{"compound": "Ga2Pd9Te", "space_group": "P4/mmm", "method": "r²SCAN", "400–700 nm absorption cross section per volume of a sphere in water in the small-particle limit [μm²/μm³]": 12, "700–1350 nm absorption cross section per volume of a sphere in water in the small-particle limit [μm²/μm³]": 3.1}
{"compound": "FePd13", "space_group": "C2/m", "system": "(101) slab", "method": "r²SCAN", "surface energy σ [J m⁻²]": 1.58}
{"compound": "K3Pd3P2", "space_group": "R-3m", "method": "r²SCAN", "formation energy [eV per atom]": -0.51}
{"compound": "P2S3", "space_group": "P21/c", "method": "r2SCAN+rVV10", "elastic constant C11 [GPa]": 27.4, "elastic constant C12 [GPa]": 1.4, "elastic constant C13 [GPa]": 26.4, "elastic constant C22 [GPa]": 25.4, "elastic constant C23 [GPa]": 10.9, "elastic constant C33 [GPa]": 110}
{"compound": "rhombohedral BaCN2", "system": "(11-20) slab, 2 N termination above Ba2C2", "method": "r²SCAN", "outward relaxation of surface N atoms relative to the slab center [Å]": -0.12}
{"compound": "Mg4P6N12S", "space_group": "I-43m", "system": "(100) surface, ending in half a plane of P over 2 Mg", "method": "r²SCAN", "outward relaxation of surface P atoms relative to the slab center [Å]": 0.14}
{"compound": "Pb5Se6Sr", "space_group": "C2/m", "method": "GGA-PBEsol", "lowest zone-center optical phonon frequency (negative if imaginary) [cm^-1]": 46.72}
{"compound": "AuCu2La", "space_group": "P4/mmm", "method": "HSE", "lowest zone-center optical phonon frequency (negative if imaginary) [cm^-1]": -85.63}
{"compound": "Pt3Ru2", "space_group": "R-3m", "system": "(10-11) slab, 4.7 Å film", "method": "r²SCAN", "D(E) averaged from about 0.2 eV below to about 0.2 eV above EF [states/eV per atom]": 1.459}
{"compound": "BaBr2O6", "space_group": "C2/c", "system": "holes", "method": "HSE06 + spin-orbit coupling", "Seebeck coefficient S at T = 600 K and doping concentration 1e+18 cm⁻³ [uV/K]": 804, "Seebeck coefficient S at T = 600 K and doping concentration 1e+19 cm⁻³ [uV/K]": 606, "Seebeck coefficient S at T = 600 K and doping concentration 1e+20 cm⁻³ [uV/K]": 407, "Seebeck coefficient S at T = 600 K and doping concentration 1e+21 cm⁻³ [uV/K]": 209}
{"compound": "Ge2La3Pd2", "space_group": "Immm", "method": "HSE", "theoretical electronic band gap [eV]": 0.00}
{"compound": "Li(N2H4)2(BH4)", "space_group": "Pca21", "method": "r2SCAN+rVV10", "formation energy [eV per atom]": -0.23}